First-principles data

At the DD-RSH-CAM level, the Ni interstitial in monoclinic diarsenic triselenide (remark: further charges may be stable) shows a no-phonon line energy for hole trapping by the defect in charge state +1 of 1.62 eV, a relaxation energy E$_{rel}$ (hole capture, initial charge +1) of 0.17 eV, a mean phonon energy ħω for hole capture at q = +1 of 19 meV, a Huang–Rhys factor (lower bound) for hole capture in the +1 charge state of 9.1, a classical energy barrier for hole capture by multiphonon emission at charge +1 of 3.09 eV and a photoluminescence peak energy for radiative recombination of a valence-band hole with the defect in charge state +1 of 1.45 eV.
According to r²SCAN+rVV10 with HSE06 band edges, Se substituting for Cl in scandium oxide chloride [Pmmn] (remark: further charges may be stable) has a ZPL (e⁻ capture at q = 0) of 3.00 eV, a lattice relaxation energy for electron capture by the 0 charge state of 0.84 eV, an average phonon energy for electron capture in charge state 0 of 43 meV, a lower bound on the Huang–Rhys factor S for electron capture in charge state 0 of 19.4 and an emission peak energy for radiative electron capture in charge state 0 of 2.17 eV.
At the r²SCAN+rVV10 with HSE06 band edges level, Br on S's site in PtP2S6 [C2] (site 4c at 0.24 -0.0 0.76) shows a no-phonon line energy for hole trapping by the defect in charge state 0 of 0.96 eV, a relaxation energy E$_{rel}$ (hole capture, initial charge 0) of 0.30 eV, a mean phonon energy ħω for hole capture at q = 0 of 26 meV, a Huang–Rhys factor (lower bound) for hole capture in the 0 charge state of 11.6, a classical energy barrier for hole capture by multiphonon emission at charge 0 of 0.36 eV and a photoluminescence peak energy for radiative recombination of a valence-band hole with the defect in charge state 0 of 0.66 eV.
At the r²SCAN with HSE06 band edges level, C substituting for O in Gd2S3-type yttrium sesquioxide (4c lattice site at (0.13, 0.25, 0.78) in reduced coordinates) (remark: further charges may be stable) shows a no-phonon line energy for hole trapping by the defect in charge state +1 of 2.22 eV, a relaxation energy E$_{rel}$ (hole capture, initial charge +1) of 1.01 eV, a mean phonon energy ħω for hole capture at q = +1 of 64 meV, a Huang–Rhys factor (lower bound) for hole capture in the +1 charge state of 15.6, a classical energy barrier for hole capture by multiphonon emission at charge +1 of 0.37 eV and a photoluminescence peak energy for radiative recombination of a valence-band hole with the defect in charge state +1 of 1.22 eV.
According to r²SCAN with HSE06 band edges, a Sn vacancy in MgSn$_2$O$_5$ [Cmcm] (remark: further charges may be stable) has a ZPL (e⁻ capture at q = +1) of 2.20 eV and a lattice relaxation energy for electron capture by the +1 charge state of 1.58 eV.
At the r²SCAN with HSE06 band edges level, Cr substituting for Hf in Hf$_2$N$_2$Se [P6$_3$/mmc] shows a ZPL (e⁻ capture at q = 0) of 0.82 eV, a lattice relaxation energy for electron capture by the 0 charge state of 0.63 eV, an average phonon energy for electron capture in charge state 0 of 61 meV, a lower bound on the Huang–Rhys factor S for electron capture in charge state 0 of 10.3 and a classical ΔE$_b$ for nonradiative electron capture at charge 0 of 0.02 eV.
At the r²SCAN with HSE06 band edges level, Mn substituting for Si in BaSi(PO$_4$)$_2$ [C2/m] shows a ZPL (e⁻ capture at q = 0) of 4.12 eV.
According to r²SCAN+rVV10 with HSE06 band edges, Cl on O's site in Sn3O4 [P21/c] (site 4e at 0.23 0.68 0.5) has a no-phonon line energy for hole trapping by the defect in charge state 0 of 2.09 eV, a relaxation energy E$_{rel}$ (hole capture, initial charge 0) of 0.45 eV, a mean phonon energy ħω for hole capture at q = 0 of 38 meV, a Huang–Rhys factor (lower bound) for hole capture in the 0 charge state of 11.9, a classical energy barrier for hole capture by multiphonon emission at charge 0 of 1.49 eV and a photoluminescence peak energy for radiative recombination of a valence-band hole with the defect in charge state 0 of 1.64 eV.
At the r²SCAN with HSE06 band edges level, a Lu self-interstitial in lutetium orthoniobate [P2/c] shows a no-phonon line energy for hole trapping by the defect in charge state +2 of 3.39 eV, a relaxation energy E$_{rel}$ (hole capture, initial charge +2) of 0.44 eV, a mean phonon energy ħω for hole capture at q = +2 of 69 meV, a Huang–Rhys factor (lower bound) for hole capture in the +2 charge state of 6.4, a classical energy barrier for hole capture by multiphonon emission at charge +2 of 4.96 eV and a photoluminescence peak energy for radiative recombination of a valence-band hole with the defect in charge state +2 of 2.95 eV.
At the r²SCAN with HSE06 band edges level, N on O's site in La2MgTiO6 [P21/c] (site 4e at 0.26 0.71 0.04) (remark: further charges may be stable) shows a ZPL (e⁻ capture at q = 0) of 3.14 eV, a lattice relaxation energy for electron capture by the 0 charge state of 1.02 eV, an average phonon energy for electron capture in charge state 0 of 60 meV, a lower bound on the Huang–Rhys factor S for electron capture in charge state 0 of 17.2, a classical ΔE$_b$ for nonradiative electron capture at charge 0 of 1.09 eV and an emission peak energy for radiative electron capture in charge state 0 of 2.11 eV.
At the r²SCAN with HSE06 band edges level, a Sn vacancy in tetragonal perovskite strontium tin oxide shows a no-phonon line energy for hole trapping by the defect in charge state -1 of 1.78 eV and a relaxation energy E$_{rel}$ (hole capture, initial charge -1) of 1.30 eV.
According to r²SCAN+rVV10 with HSE06 band edges, Br on Se's site in GaSe [P-6m2] (site 2g at 0 0 0.35) has a no-phonon line energy for hole trapping by the defect in charge state 0 of 1.18 eV, a relaxation energy E$_{rel}$ (hole capture, initial charge 0) of 0.68 eV, a mean phonon energy ħω for hole capture at q = 0 of 15 meV, a Huang–Rhys factor (lower bound) for hole capture in the 0 charge state of 45.9, a classical energy barrier for hole capture by multiphonon emission at charge 0 of 0.09 eV and a photoluminescence peak energy for radiative recombination of a valence-band hole with the defect in charge state 0 of 0.50 eV.
At the r²SCAN with HSE06 band edges level, an As vacancy in CdSb-type zinc monoarsenide shows a ZPL (e⁻ capture at q = -2) of 0.45 eV, a lattice relaxation energy for electron capture by the -2 charge state of 0.16 eV, an average phonon energy for electron capture in charge state -2 of 19 meV, a lower bound on the Huang–Rhys factor S for electron capture in charge state -2 of 8.8, a classical ΔE$_b$ for nonradiative electron capture at charge -2 of 0.13 eV and an emission peak energy for radiative electron capture in charge state -2 of 0.29 eV.
According to r²SCAN+rVV10 with HSE06 band edges, a S vacancy in KNdS$_2$ [R$\bar{3}$m] (remark: further charges may be stable) has a no-phonon line energy for hole trapping by the defect in charge state +1 of 1.89 eV, a relaxation energy E$_{rel}$ (hole capture, initial charge +1) of 0.71 eV, a mean phonon energy ħω for hole capture at q = +1 of 22 meV, a Huang–Rhys factor (lower bound) for hole capture in the +1 charge state of 32.6, a classical energy barrier for hole capture by multiphonon emission at charge +1 of 0.49 eV and a photoluminescence peak energy for radiative recombination of a valence-band hole with the defect in charge state +1 of 1.18 eV.
At the r²SCAN with HSE06 band edges level, interstitial Ti in HfTiO4 [P-1] (remark: further charges may be stable) shows a no-phonon line energy for hole trapping by the defect in charge state +3 of 3.00 eV, a relaxation energy E$_{rel}$ (hole capture, initial charge +3) of 0.94 eV, a mean phonon energy ħω for hole capture at q = +3 of 70 meV, a Huang–Rhys factor (lower bound) for hole capture in the +3 charge state of 13.5, a classical energy barrier for hole capture by multiphonon emission at charge +3 of 1.13 eV and a photoluminescence peak energy for radiative recombination of a valence-band hole with the defect in charge state +3 of 2.06 eV.
According to r²SCAN with HSE06 band edges, C substituting for Sn in tetragonal rutile tin(IV) oxide (remark: further charges may be stable) has a ZPL (e⁻ capture at q = +1) of 1.56 eV, a lattice relaxation energy for electron capture by the +1 charge state of 0.69 eV, an average phonon energy for electron capture in charge state +1 of 63 meV, a lower bound on the Huang–Rhys factor S for electron capture in charge state +1 of 11.1, a classical ΔE$_b$ for nonradiative electron capture at charge +1 of 0.27 eV and an emission peak energy for radiative electron capture in charge state +1 of 0.87 eV.